{"compound": "Nb4S9", "space_group": "R3m, #160", "system": "scheme: MBD-FI, parts: layers", "method": "HSE06 without dispersion (on r²SCAN+rVV10's structures)", "exfoliation energy (HSE06, no vdW correction) [meV/Å^2]": -4.9}